Simulation summary

Formula & Symmetry & Method & Remark & Result \\
\hline
C$_{22}$H$_{24}$Te$_{4}$ & P$\bar{1}$, triclinic & HSE06+D3(BJ) & doubtful: the cell isn't fully relaxed & unit-cell volume 1111 Å³; number of atoms in the cell 100 \\
HfTiWC & P$\bar{6}$m2, hexagonal & MACE-MPA-0 (machine-learned potential) & - & unit-cell volume 120.0 Å³; number of atoms in the cell 8 \\
PtAuIn$_{2}$ & P$\bar{3}$m1, trigonal & vdW-DF-cx & - & unit-cell volume 84.56 Å³; number of formula units Z 1 \\
Ce3Ga2B12 & I4/mmm & r2SCAN meta-GGA & - & unit-cell volume (Z = 2) 418.2 Å³ \\
Ba$_{3}$Al$_{2}$Ge$_{3}$ & P$\bar{6}$2m, hexagonal & r2SCAN meta-GGA & - & unit-cell volume 249.3 Å³; number of atoms in the cell 8 \\
C$_{10}$H$_{14}$O$_{4}$Pd & P$\bar{1}$, triclinic & rVV10 & - & unit-cell volume 261.3 Å³; number of formula units Z 1 \\
Co2Ni2Pt & I4/mmm & r2SCAN meta-GGA & - & unit-cell volume 117.8 Å³; number of formula units Z 2 \\
YCu3Ga2 & P63/mmc & PET-OMAD-S (machine-learned potential) & - & unit-cell volume 187.7 Å³; number of atoms in the cell 12; volume per atom 15.64 Å³ \\
RbScPuCl$_{6}$ & P$\bar{3}$1c, trigonal & r2SCAN+rVV10 & - & unit-cell volume (Z = 2) 573.8 Å³; volume per atom 31.88 Å³ \\
TlCuF$_{3}$ & Pm$\bar{3}$m, cubic & DFT (PBEsol) & doubtful & unit-cell volume (5 atoms) 67.37 Å³; volume per atom 13.47 Å³ \\
LuZnPS & P6$_{3}$mc, hexagonal & r2SCAN+rVV10 & - & unit-cell volume 163.1 Å³; number of formula units Z 2; volume per atom 20.39 Å³ \\
CoNiSi$_{2}$ & Pmc2$_{1}$, orthorhombic & r2SCAN meta-GGA & - & unit-cell volume (8 atoms) 93.28 Å³ \\
CrWNi$_{10}$ & Cm, monoclinic & DFT (PBEsol) & - & unit-cell volume 260.4 Å³; number of formula units Z 2; volume per atom 10.85 Å³ \\
PtCu2Al2 & P3m1 & PET-MAD-S 1.6 (machine-learned potential) & - & unit-cell volume 73.41 Å³; number of atoms in the cell 5 \\
Al$_{5}$N$_{3}$As$_{2}$ & Cm, monoclinic & MACE-MPA-0 (machine-learned potential) & - & unit-cell volume (20 atoms) 293.5 Å³ \\
RuPdPt$_{2}$Ge$_{4}$ & Pm, monoclinic & SCAN & - & unit-cell volume (Z = 1) 125.0 Å³ \\
cadmium orthosilicate (Cd$_{2}$SiO$_{4}$) & I4/mmm, tetragonal & DFT (PBE) & - & unit-cell volume (Z = 2) 152.1 Å³ \\
VNO$_{5}$ & P4/nmm, tetragonal & HSE06+D3 & - & unit-cell volume 147.2 Å³; number of formula units Z 2 \\
Pt$_{6}$AgAu$_{5}$ & I4mm, tetragonal & EAM (force field) & - & unit-cell volume (24 atoms) 384.3 Å³; volume per atom 16.01 Å³ \\
SnGeS$_{2}$ & Cm, monoclinic & r2SCAN+rVV10 & - & unit-cell volume 181.4 Å³; number of formula units Z 2; volume per atom 22.67 Å³ \\
cadmium antimonide (CdSb) & Pbca, orthorhombic & r2SCAN meta-GGA & - & unit-cell volume 470.6 Å³; number of formula units Z 8 \\
Pt$_{2}$Pb$_{2}$Te & P6$_{3}$mc, hexagonal & r2SCAN meta-GGA & - & unit-cell volume (10 atoms) 243.0 Å³ \\
PdAu$_{2}$TiO$_{6}$ & C2/m, monoclinic & rev-vdW-DF2 & - & unit-cell volume (Z = 2) 251.0 Å³ \\
V3Zn & Cmmm & r2SCAN meta-GGA & - & unit-cell volume 107.1 Å³; number of formula units Z 2; volume per atom 13.39 Å³ \\
SrPbZr$_{2}$O$_{6}$ & P4/mmm, tetragonal & MACE-MPA-0 (machine-learned potential) & - & unit-cell volume (Z = 1) 148.4 Å³; volume per atom 14.84 Å³ \\
Ba$_{3}$Ta$_{2}$O$_{7}$ & I4/mmm, tetragonal & r2SCAN meta-GGA & - & unit-cell volume 361.0 Å³; number of formula units Z 2; volume per atom 15.04 Å³ \\
LuAu2 & I4/mmm & RPBE & - & unit-cell volume (Z = 2) 125.8 Å³; volume per atom 20.96 Å³ \\
strontium hafnium selenide (SrHfSe$_{3}$) & I4/mcm, tetragonal & DFT-LDA & - & unit-cell volume 505.2 Å³; number of formula units Z 4; volume per atom 25.26 Å³ \\
CaGa2C2 & P2/m & r2SCAN meta-GGA & - & unit-cell volume (Z = 1) 73.37 Å³ \\
chalcopyrite copper gallium disulfide & - & HSE06 hybrid DFT & - & unit-cell volume 303.2 Å³; number of formula units Z 4; volume per atom 18.95 Å³ \\
MnCoPt$_{3}$Ni$_{3}$ & P$\bar{4}$m2, tetragonal & DFT-LDA & - & unit-cell volume 96.56 Å³; number of atoms in the cell 8 \\
ScTaO4 & Cmmm & SevenNet-0 (machine-learned potential) & - & unit-cell volume 146.9 Å³; number of formula units Z 2; volume per atom 12.25 Å³ \\